| compound | space group | theory | result |
|---|---|---|---|
| BaSrPrSbO6 | F-43m, #216 | SevenNet-l3i5 (machine-learned potential) | unit cell volume 649.0 Å³; number of formula units Z 4 |
| antifluorite dilithium telluride | - | LDA | unit cell volume 258.7 Å³; number of formula units Z 4 |
| NbCo47Ga16 | Fmm2, #42 | r²SCAN | unit cell volume (Z = 4) 2975 Å³ |
| Cu3Sc3SiSe8 | P-4 | HSE | unit cell volume (Z = 1) 376.2 Å³; volume per atom 25.08 Å³ |
| Al3In2GaSe6 | Cm | r²SCAN+D3(BJ) | unit cell volume 629.9 Å³; number of atoms in the cell 24; volume per atom 26.24 Å³ |
| (B3P4H16)(BF4) | Cm, #8 | r²SCAN+rVV10 | unit cell volume (56 atoms) 585.2 Å³ |
| Ti8Co3Ag | P4/mmm, #123 | PET-OMat-S (machine-learned potential) | unit cell volume (Z = 1) 180.9 Å³ |
| CFN | I4mm, #107 | optB88-vdW | unit cell volume 93.70 Å³; number of formula units Z 2 |
| inverse spinel Zn2SnO4 | Imma | r²SCAN+rVV10 | unit cell volume (Z = 4) 321.4 Å³ |
| PdICl | Pca21 | r²SCAN+rVV10 | unit cell volume 320.6 Å³; number of formula units Z 4; volume per atom 26.72 Å³ |
| Ca2NbN2 | R3m, #160 | r²SCAN+rVV10 | unit cell volume (hexagonal axes) 238.9 Å³; number of atoms in the cell 15; volume per atom 15.93 Å³ |
| Y4NO3 | Pm-3m, #221 | SevenNet-l3i5 (machine-learned potential) | unit cell volume 114.2 Å³; number of atoms in the cell 8 |